Calculated properties

Calculations on Ti2ZrMoC4 (C2/m) with optB88-vdW yield a DOS within ~0.2 eV of EF of 0.355 states/eV per atom.
Calculations on hexagonal Cd2WMoN4 (P-6m2, No. 187) with r²SCAN-L yield a DOS within ~0.2 eV of EF of 0.112 states/eV per atom.
Calculations on the (10-10) surface of CaPtGe (P-62m) (18.2 Å film) with r2SCAN yield a DOS within ~0.2 eV of EF of 0.387 states/eV per atom.
With r²SCAN+rVV10+SOC, we obtain for trigonal NbWSe2Te2 (P3m1, No. 156) a DOS within ~0.2 eV of EF of 0.523 states/eV per atom.
With HISS+SOC, we obtain for tetragonal V3Te2 (I4/mmm, No. 139) a DOS within ~0.2 eV of EF of 0.371 states/eV per atom.
Calculations on monoclinic AgAuS2 (C2/m, No. 12) with r²SCAN+D3(BJ) yield a DOS within ~0.2 eV of EF of 0.096 states/eV per atom.
Calculations on tetragonal Th2NiSnN2As2 (P-4m2, No. 115) with rSCAN yield a DOS within ~0.2 eV of EF of 0.152 states/eV per atom.
With PBEsol, we obtain for the (001) surface of CoS2 (Pa-3) (10.8 Å film) (remark: doubtful) a DOS within ~0.2 eV of EF of 0.541 states/eV per atom and a maximum local spin moment of 0.261 Bohr magnetons.
Calculations on orthorhombic Hf3TiN2 (Amm2, No. 38) with r2SCAN yield a DOS within ~0.2 eV of EF of 0.416 states/eV per atom.
Calculations on tetragonal MoZn (I4/mmm, No. 139) (+2% biaxial strain in the (100) plane, other dimensions held) with r²SCAN+rVV10 yield a DOS within ~0.2 eV of EF of 0.344 states/eV per atom, a strain energy of 14.61 meV atom⁻¹ and an average in-plane normal stress (+ tensile, − compressive) of 7.537 GPa.
With rMS-RPBEl, we obtain for cubic Ta (tantalum) (Fd-3m, No. 227) a DOS within ~0.2 eV of EF of 1.072 states/eV per atom and an E − E(Cccm) of -1.230 meV atom⁻¹.
Calculations on orthorhombic Ba2RhPdSn4 (Amm2, No. 38) with r2SCAN yield a DOS within ~0.2 eV of EF of 0.440 states/eV per atom.
Calculations on orthorhombic Cu2SnTe3 (Imm2, No. 44) with PBEsol yield a DOS within ~0.2 eV of EF of 0.152 states/eV per atom.
With LDA, we obtain for A15 trivanadium silicide (Pm-3n, No. 223) (+2.25% shear strain between [110] and [001]) a DOS within ~0.2 eV of EF of 1.525 states/eV per atom.
Calculations on tetragonal Cd4SnS5 (I4/mmm, No. 139) with r2SCAN yield a DOS within ~0.2 eV of EF of 0.085 states/eV per atom.
Calculations on tetragonal YRu2P2 (I4/mmm, No. 139) (+3.38% shear strain between [100] and [001]) with HSE06 yield a DOS within ~0.2 eV of EF of 0.265 states/eV per atom, a strain energy of 6.115 meV atom⁻¹ and a shear stress of 3.742 GPa.
With r²SCAN+rVV10, we obtain for cubic Ni7Ge (Fm-3m, No. 225) (+3.6% biaxial strain in the (001) plane) a DOS within ~0.2 eV of EF of 0.921 states/eV per atom, a spin polarization near the Fermi level of -60.00 %, a maximum local spin moment of 0.835 Bohr magnetons, a strain energy of 20.46 meV atom⁻¹ and an average in-plane normal stress (+ tensile, − compressive) of 7.623 GPa.
Calculations on the (101) surface of Hf3Zn2 (P4/mmm) (12.7 Å film) with HISS yield a DOS within ~0.2 eV of EF of 0.583 states/eV per atom.
Calculations on AlB2-type niobium diboride (+3.6% shear strain between [11-20] and [0001]) with MS-B86bl yield a DOS within ~0.2 eV of EF of 0.335 states/eV per atom, an average vF of 8.323 10⁵ m/s, a strain energy of 8.736 meV atom⁻¹ and a shear stress of 8.288 GPa.
Calculations on the (110) face of tetragonal Ta5Mo4Pt (P4/mmm, No. 123) (4.6 Å film) with r²SCAN+SOC yield a DOS within ~0.2 eV of EF of 1.003 states/eV per atom.
With r2SCAN, we obtain for orthorhombic Ti2VSi3 (Amm2, No. 38) (+1% biaxial strain in the (010) plane, other dimensions held) a DOS within ~0.2 eV of EF of 0.549 states/eV per atom, a strain energy of 2.632 meV atom⁻¹ and an average in-plane normal stress (+ tensile, − compressive) of 3.243 GPa.
With MS2, we obtain for Nb2MoIr (Fm-3m) a DOS within ~0.2 eV of EF of 0.839 states/eV per atom and an average vF of 4.025 10⁵ m/s.
Calculations on the (110) face of tetragonal Zr2Ag3 (I4/mmm, No. 139) (4.7 Å film) with PBEsol yield a DOS within ~0.2 eV of EF of 0.858 states/eV per atom.
With LDA, we obtain for VSSe (Cm) (on the lattice of MoSSe) a DOS within ~0.2 eV of EF of 0.784 states/eV per atom, a spin polarization near the Fermi level of -18.44 % and a maximum local spin moment of 0.603 Bohr magnetons.